DFT results

| Crystal | Symmetry | Functional | Result |
|---|---|---|---|
| ZnSnPAs | R3m | PET-OMat-S (machine-learned potential) | unit-cell volume (hexagonal axes) 297.8 Å³; number of atoms in the cell 12 |
| YTa₆Sn₆ | P6/mmm, hexagonal | r2SCAN meta-GGA | volume of the conventional unit cell 274.4 Å³; number of atoms in the cell 13 |
| MgMoO₄ | Cmcm, orthorhombic | r2SCAN meta-GGA | volume of the conventional unit cell 312.5 Å³; number of formula units Z 4; volume per atom 13.02 Å³ |
| chalcopyrite CuGaTe₂ | - | AM05 | cell volume (16 atoms) 444.0 Å³; volume per atom 27.75 Å³ |